At the PET-OMAD, harmonic, on a structure that the potential relaxed and DFT didn't level, Ag2BaO2 [I41/amd] (element: Ba) shows a MLIP-predicted per-axis RMS thermal displacement of Ba atoms at 298 K of 0.106 Å.